{"formula": "Rh5 Sb3 Sr1", "sg": "Cmcm", "xc": "r2SCAN", "calculated band gap including spin-orbit coupling [eV]": 0.00}
{"formula": "Bi5 K1 S8", "sg": "Cm", "xc": "HSE06 with spin-orbit coupling where it matters, at 300 K", "hole density-of-states effective mass (HSE06) [m₀]": 1.68}
{"formula": "Cu2 Sr5 Zn5", "sg": "C2/m", "xc": "r2SCAN", "Fermi-level DOS projected onto Sr 4d orbitals (per eV per Sr atom)": 0.75, "Fermi-level DOS projected onto Cu 3d orbitals (per eV per Cu atom)": 0.055, "Fermi-level DOS projected onto Zn 3d orbitals (per eV per Zn atom)": 0.005}
{"formula": "Mg2 Rh3 Si1", "sg": "Cmmm", "xc": "r2SCAN", "magnetic moment [μB/atom]": 0.00}
{"formula": "CmPt₂", "sg": "Fd3̄m", "xc": "r2SCAN", "logarithmic derivative of the magnetic moment with respect to volume": 0.09, "hydrostatic bulk modulus [GPa]": 172}
{"formula": "Cu1 Ge4 Mn1 Sc2", "sg": "Amm2", "xc": "PBEsol+SOC", "density of states N(E) averaged over approximately E_F ± 0.2 eV [states/eV per atom]": 0.541, "largest local spin magnetic moment μ_spin [Bohr magnetons]": 1.187, "maximum magnitude of the site-projected orbital moment [Bohr magnetons]": 0.030}
{"formula": "(010) Cd1 Te2 Zn1 surface", "sg": "Cm", "case": "Cd1 Te2 Zn1 termination above Cd1 Te2 Zn1, from the bulk band edges", "xc": "HSE06", "surface electron affinity χ [eV]": 3.74}
{"formula": "scheelite-type YVO₄", "case": "neutral Y antisite on the vanadium site (Y_V), 24-atom cell", "xc": "r2SCAN", "mean outward relaxation of the nearest neighbours around the defect [angstrom]": 0.397, "largest displacement of a host atom [angstrom]": 0.475}